Calculated properties

r²SCAN+SOC gives hexagonal Au1 Ba1 Sn1 (P6₃/mmc) (-0.75% (112̄0) biaxial strain) a DOS within ~0.2 eV of E_F of 0.974 states/eV per atom, an E_strain of 0.715 meV/atom and a mean biaxial stress (tension positive) of -0.461 GPa.
r2SCAN meta-GGA gives rhombohedral Co3 Nb1 Pt1 Ta1 (R3m) (remark: doubtful: the cells may be in different spin or electronic states, so their differences needn't come from the stated change) a DOS within ~0.2 eV of E_F of 1.267 states/eV per atom.
SCAN predicts that Mg3TaAu4 (P4/mmm) (on the lattice of Mg3HfAu4) has a DOS within ~0.2 eV of E_F of 0.413 states/eV per atom.
r2SCAN meta-GGA gives D019 Fe₃Ga (+1% [0001] uniaxial strain) a DOS within ~0.2 eV of E_F of 0.490 states/eV per atom, a spin polarization near the Fermi level of -32.06 % and a maximum local spin moment of 2.521 Bohr magnetons. When unstrained Fe3Ga (Fm-3m) is measured, the ordered moment is 2.18 μB (for Fe, 298 K, site D).
GAM gives orthorhombic B4 V3 Zr1 (Pmm2) a DOS within ~0.2 eV of E_F of 0.319 states/eV per atom.
BLYP predicts that tetragonal Ga1 Hf4 Pt1 (I422) has a DOS within ~0.2 eV of E_F of 1.007 states/eV per atom.
HSE06 hybrid DFT predicts that cubic Au6 In1 La2 (Fm3̄m) (remark: doubtful) has a DOS within ~0.2 eV of E_F of 0.411 states/eV per atom.
WC predicts that rock-salt GaP (Fm-3m) has a DOS within ~0.2 eV of E_F of 0.534 states/eV per atom and an average Fermi velocity of 8.397 10⁵ m/s.
r2SCAN meta-GGA predicts that rhombohedral Ga1 Te1 Y2(112̄0) surface (R3̄m) (film 10.1 angstroms in thickness) has a DOS within ~0.2 eV of E_F of 0.593 states/eV per atom.
HSE06 hybrid DFT predicts that SrNbO3 (R-3c) has a DOS within ~0.2 eV of E_F of 0.233 states/eV per atom.
SOGGA11 predicts that WTaGeSi3 (Cm) has a DOS within ~0.2 eV of E_F of 0.248 states/eV per atom.
SOGGA predicts that hexagonal As1 C2 Ga1 Ta4 (P6̄m2) (at the lattice parameters of Ta₄SnC₂As) has a DOS within ~0.2 eV of E_F of 0.346 states/eV per atom.
r2SCAN meta-GGA predicts that orthorhombic Ag5 Al4 (Immm) has a DOS within ~0.2 eV of E_F of 0.336 states/eV per atom.
vdW-DF3-opt1 gives tetragonal C1 Mo2 Pr1 Si2 (P4/mmm) (-2.25% (001) biaxial strain) a DOS within ~0.2 eV of E_F of 0.541 states/eV per atom, an E_strain of 23.54 meV/atom and a mean biaxial stress (tension positive) of -10.68 GPa.
r2SCAN meta-GGA gives monoclinic Ca2 Co3 Fe1 P2 Si2 (C2) (+1.2% (001) biaxial strain) a DOS within ~0.2 eV of E_F of 0.424 states/eV per atom, an E_strain of 3.239 meV/atom and a mean biaxial stress (tension positive) of 2.946 GPa.
LDA+U gives tetragonal Co1 Ni1 O2 Te2 (P4mm) (-1.2% (001) biaxial strain) a DOS within ~0.2 eV of E_F of 0.665 states/eV per atom, a spin polarization near the Fermi level of 0.75 % and a maximum local spin moment of 2.083 Bohr magnetons.